Simulation summary

compound & symmetry & theory & result \\
\hline
B4 Ti1 & Immm & r2SCAN & width of the spectral range with hyperbolic behavior 0.00 eV; C* 1; CIELAB L* 74; CIE a* 0.00; b* color value (+ yellow, − blue) 0.0; plasma energy (minimum over polarisation directions) 3.58 eV \\
laitakarite (Bi4Se3) & R-3m & r2SCAN+rVV10 & width of the spectral range with hyperbolic behavior 0.00 eV; C* 6; CIELAB L* 78; CIE a* -1; b* color value (+ yellow, − blue) -5; total solar absorptance of a smooth, flat surface 48 % \\
Cr3 Cu2 Se8 Ti1 & R-3m & r2SCAN & width of the spectral range with hyperbolic behavior 0.00 eV; C* 3; CIELAB L* 68; CIE a* -1; b* color value (+ yellow, − blue) 3; plasma energy (minimum over polarisation directions) 1.99 eV \\